Q: What does r2SCAN meta-GGA give for Zr5ZnSb2 (I4/mcm, no. 140)?
A: The density of states at the Fermi energy is 0.60 per eV per atom.

Q: What does r2SCAN meta-GGA give for CaY7 (Fm-3m, no. 225)?
A: The density of states at the Fermi energy is 1.00 per eV per atom.

Q: What does r2SCAN+U give for Ag3MnF8 (R-3, no. 148)?
A: The density of states at the Fermi energy is 0.41 per eV per atom.

Task: estimate the r2SCAN meta-GGA result for Ca8Pd3Au2 (Cmmm, no. 65).
Answer: density of states at the Fermi energy 0.39 per eV per atom

Task: estimate the r2SCAN meta-GGA result for Zr6CoSn2 (P-62m).
Answer: density of states at the Fermi energy 0.91 per eV per atom

Task: estimate the r2SCAN+rVV10 result for LaY2ScTe4 (P2/m, no. 10).
Answer: density of states at the Fermi energy 0.66 per eV per atom

Task: estimate the r2SCAN meta-GGA result for Cr2NiPt5 (Pbam, no. 55).
Answer: density of states at the Fermi energy 0.78 per eV per atom

Task: estimate the r2SCAN meta-GGA result for Y2Pd2In3 (C2/m, no. 12).
Answer: density of states at the Fermi energy 0.59 per eV per atom